Simulation summary

Ca₂MnPd₃As₄ (P4̄m2) by DFT-r2SCAN → modulus of the manganese nuclear quadrupole coupling e²Qq/h 1.79 MHz, highest Mn NQR frequency 0.523 MHz
Tl on ZnS(110) by r2SCAN with HSE06 band edges (remark: this method failed a lab check: a barrier's change between two contacts on one III–V crystal; this method failed a lab check: a barrier's change between two nitrides or other such compounds on Si or Ge) → electron Schottky barrier 1.74 eV, hole Schottky barrier 1.62 eV
BeCdSi2P4 (I-4), Al on Be's site, in the growth that favours it most by r2SCAN with HSE06 band edges → formation energy in the +1 charge state with the Fermi level at the valence band maximum -1.19 eV, formation energy in the 0 charge state with the Fermi level at the valence band maximum 0.83 eV
AgZn₃GaS₅ (P1) by r2SCAN+rVV10 → κ_L along a at 300 K (BTE, r2SCAN) 5.52 W/m-K, lattice thermal conductivity along the b axis at 300 K (BTE, r2SCAN) 3.95 W/m-K, lattice thermal conductivity along the c axis at 300 K (BTE, r2SCAN) 4.22 W/m-K, Λ at κ_cum/κ_L = 0.5 (r2SCAN phonon BTE, 300 K) 203.9 nm, average lattice thermal conductivity κ_L at 300 K without isotope scattering (Boltzmann transport equation, r2SCAN) 4.63 W/m-K, 4-phonon to total scattering rate ratio for heat-carrying modes (phonon BTE, r2SCAN, 300 K) 16.4 %
CaPbTe₂ (I4₁/amd), neutral V_Te defect, Te-rich regime by r2SCAN+rVV10 → formation energy E_f 3.3 eV
CaMgAu₂Al (I4̄m2) by DFT-r2SCAN → interband part of Im ε(ω) at a photon energy of 0.5 eV 87, interband part of Im ε(ω) at a photon energy of 0.75 eV 31, interband part of Im ε(ω) at a photon energy of 1 eV 37, interband part of Im ε(ω) at a photon energy of 1.25 eV 29, interband part of Im ε(ω) at a photon energy of 1.5 eV 24, interband part of Im ε(ω) at a photon energy of 2 eV 8.0
CaMg₃SiN₄ (I4₁/a), Hᵢ defect by r2SCAN with HSE06 band edges → (−1/+1) thermodynamic transition level above the valence band edge 2.26 eV, (−1/+1) thermodynamic transition level below the conduction band edge 1.44 eV
α-quartz SiO2 (P3221), S on O's site next to interstitial Cu by PBE0 (remark: the host may rearrange around S_O–Cu_i(-1)) → (−1/+1) thermodynamic transition level above the valence band edge 6.19 eV
Al₃NiPt (P3m1) by rSCAN → average volume per atom 15 Å3/atom
SrCmVO₄ (Aem2) by r2SCAN+U → Cm magnetic moment 6.30 μ_B, local magnetic moment on V -1.46 μ_B
Y₁₂Co₅Bi (Immm) by r2SCAN+DMFT at 600 K with a fixed double counting → magnetic-ion contribution to the states at the poorer edge of the DMFT gap (0 if there is no gap or a wide band sets it) 0.00 %
ordered Ba₀.₇₅Ca₀.₂₅Se (P4/mmm) by r2SCAN+rVV10 → elastic stiffness C11 73.4 GPa, elastic stiffness C12 39.1 GPa, elastic stiffness C13 14.3 GPa, elastic stiffness C33 100 GPa, elastic stiffness C44 17.4 GPa, elastic stiffness C66 42.1 GPa
LaRh₂IrAl₄ (R3̄m) by DFT-r2SCAN → E_form -0.9 eV atom⁻¹
BaAg₂Al (R3̄m) by MS2 → average volume per atom 27 Å3/atom
Sc₃Mg₂Pd₃ (Immm) by DFT-r2SCAN → plasma energy 4.80 eV, v_F,rms 5.64 ×10⁵ m/s, interconnect figure of merit ρλ 13.0 ×10⁻¹⁶ Ω m², lowest plasma frequency ω_p 4.33 eV, maximum plasma frequency 5.07 eV, electrical resistivity times electron mean free path (ρ·λ) for transport along the best axis 11.4 ×10⁻¹⁶ Ω m²
monoclinic wolframite-type copper tungstate (P2/c), temperature: 300 K by DFT-r2SCAN → frequency at which the normalised accumulated lattice thermal conductivity reaches 50% 67 1/cm, frequency at which the normalised accumulated lattice thermal conductivity reaches 90% 285 1/cm